GGA-PBEsol gives Rh4AuMg3 (P4/mmm) an atomic volume of 14.8 Å³/atom. r²SCAN predicts that W2MoS5Se (Cm) (remark: doubtful) has an average electron effective mass of 0.64 m_0. r²SCAN predicts that MgGa$_5$ (P-62m) has a volume-normalized absorption cross section of a small nanosphere in water (400–700 nm) of 2.0 μm²/μm³ and a volume-normalized absorption cross section of a small nanosphere in water (700–1350 nm) of 0.54 μm²/μm³. r²SCAN predicts that SrAgGe$_2$ (P2$_1$/m) has a D(E$_F$) of 0.24 per eV per atom. GGA-PBEsol gives a neutral Zn-on-Ga antisite (site 1 of 3) in Ca2Cu3ZnGa4 (P-4m2) (30-atom cell) a near-Fermi-level density of states (DOS, window half-width ≈ 0.4 eV) of 0.413 states/eV per atom. r2SCAN+rVV10 and r2SCAN gives PtS$_2$ (P6$_3$mc) (remark: signs depend on the cell's orientation) a piezo constant e15 of 0.16 C/m², a piezo constant e31 of 0.06 C/m² and a piezo constant e33 of 0.18 C/m². MS1 gives Ba$_2$SnF$_8$ (C2/m) an atomic volume of 18.7 Å³/atom. r2SCAN with HSE06 band edges predicts that V on In's site in BiInO3 (Pna21) has a (3-/-) CTL above the VBM of 3.72 eV, a (3-/-) CTL below the CBM of 0.45 eV, a (4-/3-) CTL above the VBM of 3.96 eV and a (4-/3-) CTL below the CBM of 0.22 eV. r²SCAN gives Sc$_2$RuPt (Fm-3m) a plasma energy of 4.07 eV, a root-mean-square Fermi velocity of 6.90 ×10⁵ m/s and a λ × ρ$_0$ of 21.8 ×10⁻¹⁶ Ω m². r2SCAN+rVV10 predicts that MoO$_3$ (Pc) (remark: elastically unstable) has a ρ of 4.76 g/cm³. Experimentally, MoO3 (orthorhombic, Pnma) has a density of 4.692 g/cm³. r2SCAN+rVV10 predicts that YCu$_5$(10-10)/AlN(10-10), coincidence cell 2 (remark: this method failed a lab check: work of separation) has a work of separation W$_{sep}$ of 2.91 J/m². r²SCAN predicts that Nb$_2$CoGa$_3$ (P6$_3$/mmc) has an E$_f$ of -0.39 eV/atom. r2SCAN with HSE06 band edges gives the Ba$_\text{Cs}$ defect in beta-Cs$_2$I$_4$O$_{11}$ (position 4e, fractional coordinates 0.12, 0.25, 0.06, with the crystal's decomposition phases as atomic reservoirs) a formation energy E$_f$ of the defect with charge +1 for a Fermi level at the top of the valence band of -0.61 eV, a formation energy E$_f$ of the defect with charge 0 for a Fermi level at the top of the valence band of 2.43 eV and a formation energy E$_f$ of the defect with charge -1 for a Fermi level at the top of the valence band of 4.88 eV. r²SCAN predicts that Ba$_2$Ti$_3$O$_8$ (C2/m) has an energy above the convex hull of 77 meV per atom, a crystal binding energy relative to isolated atoms of 6.47 eV/atom and a ρ of 4.83 g/cm³. Measurements on Ba2Ti3O8 (phase not stated) find a density of 5.91 g/cm³. a calculation of the electrons' pair interaction (RPA screening on LDA's bands) predicts that TiPd$_3$Pt$_4$ (I4/mmm) has a Fermi-surface-averaged screened Coulomb interaction μ of 0.59. r2SCAN+D3(BJ) predicts that HfSnSe$_4$ (P-1) (P-1 atomic arrangement with 67% mixed pairs) has a ΔE relative to the C2/m configuration of -3.624 meV per atom. r2SCAN+U predicts that MgCrF$_6$ (R-3) has an axial strain ε$_a$ (%) at a volume strain of 1% of 0.51 and a percent change in lattice parameter c per 1% change in volume of -0.01. r²SCAN predicts that CsLiZnF$_6$ (P312) (remark: without LO-TO splitting) has a highest Γ-point phonon frequency of 485 cm^-1. r2SCAN+rVV10 gives a Pt(111)/RuO$_2$(100) stack a work of separation W$_{sep}$ of 1.89 J/m², an adhesion work (no more than twice the surface energy of the metal) of 1.89 J/m², a contact angle of 96 ° and an interfacial separation of 1.68 angstrom. PET-OMAD-S (machine-learned potential) gives Ca$_4$Zr$_3$TiO$_{12}$ (P4/mmm) (2 GPa) an atomic volume of 13.0 Å³/atom. HSE06 gives CaMgCd$_2$Al$_2$ (P-3m1) (remark: doubtful: it includes the strain energy of another functional's geometry) an E$_f$ of -0.13 eV/atom. r2SCAN+rVV10 gives GeSiAsP (P3m1) (at 300 K) a median velocity of phonons carrying heat along the worst-conducting direction of 1.4 km/s and a median phonon lifetime (heat-carrying modes, minimum-κ direction) of 220 ps. r²SCAN predicts that CrRu2 (C2/m) has a main component V$_{zz}$ of the EFG tensor at Cr of -0.72 ×10²¹ V/m², an asymmetry parameter of the electric field gradient at Cr of 0.98, a size of the Cr NMR quadrupolar coupling C$_Q$ of 2.61 MHz and a frequency of the uppermost Cr NQR line of 1.50 MHz. r2SCAN+rVV10 predicts that Tl$_3$PbI$_5$ (P2$_1$2$_1$2$_1$) has an average electron effective mass of 0.78 m_0. r2SCAN+U predicts that Zn$_3$FeO$_4$ (Amm2) has a stiffness coefficient c$_{44}$ of 53.8 GPa, a stiffness coefficient c$_{55}$ of 48.0 GPa and a stiffness coefficient c$_{66}$ of 8.8 GPa. r2SCAN+rVV10 shifted to the HSE06 gap gives Ca$_5$GaBr$_5$ (C2/m) a refractive index (589 nm, nearly ⊥ ab plane) of 2.58, a refractive index n$_b$ at 589 nm of 2.54 and a n(589 nm) at 7° from the a axis of 2.56. r2SCAN+rVV10 gives a-Ta–Nb–Si–O (18.5 at.% Ta, 7.8 at.% Nb, 2.6 at.% Si and 71.1 at.% O) (remark: a learned potential made the glass; this method failed its lab check; its conductivities tend to be low) an Allen-Feldman thermal conductivity at room temperature of 0.695 W/(m K) and a D$_{th}$ at room temperature of 0.324 mm²/s. r²SCAN predicts that the (201) face of La$_2$Te$_4$O$_{11}$ (C2/c) (terminated by O over Te, from the bulk band edges) has an E$_{vac}$ − E$_{VBM}$ of 6.27 eV. r2SCAN+rVV10 predicts that Ta$_{10}$SeS$_3$ (P4mm) has an electron occupation of the 5d subshell per tantalum atom of 4.0, a Ta 5d-band center vs. E$_F$ (occupied states) of -2.41 eV, an electron occupation of the 4p subshell per selenium atom of 4.3, a Se 4p-band center vs. E$_F$ (occupied states) of -5.11 eV, an electron occupation of the 3p subshell per sulfur atom of 4.4 and a S 3p-band center vs. E$_F$ (occupied states) of -5.78 eV. r²SCAN gives Ba$_5$Bi$_2$O$_{10}$ (Cc) (at 300 kelvin) a lattice thermal conductivity κ$_L$ of 0.75 W/(m K), a lattice thermal conductivity without isotope scattering of 0.75 W/(m K), a κ$_{lat}$ (grain size 100 nm) of 0.70 W/(m K), a lattice thermal diffusivity α$_L$ of 0.39 mm²/s, an isochoric volumetric heat capacity of 1.94 MJ/(m³ K) and an anharmonic phonon linewidth as a percentage of phonon frequency (weighted by heat capacity) of 6.2. r²SCAN gives Ce$_2$ThO$_6$ (Immm) an atomic volume of 13.8 Å³/atom. GGA-PBEsol gives the (11-20) face of La$_4$InGa$_3$ (R-3m) (5.3 Å thick) (remark: doubtful: the cells may differ in a second way, such as a distortion that only some of them made, so their differences needn't come from the stated change) a near-Fermi-level density of states (DOS, window half-width ≈ 0.2 eV) of 0.872 states/eV per atom.